DFT results

1. Ti<sub>4</sub>MnIr, (110)-oriented film, thickness ≈ 8 Å, Co substituted for the outermost Ir: PBEsol density of states within about 0.2 eV of the Fermi energy 0.980 states/eV per atom
2. Y<sub>2</sub>Ta<sub>4</sub>Al<sub>3</sub>C<sub>3</sub> (space group C2/c, #15): r²SCAN principal EFG component V<sub>zz</sub> at the Y site 4.27 ×10²¹ V/m², Y quadrupolar asymmetry parameter η<sub>Q</sub> 0.61
3. Hf<sub>2</sub>ZrAl<sub>3</sub> (space group Cmmm, #65): HSE06 formation enthalpy -0.42 eV per atom
4. Ni3Nb(PO4)4 (space group Pm): r²SCAN+U transport spin polarization 100 %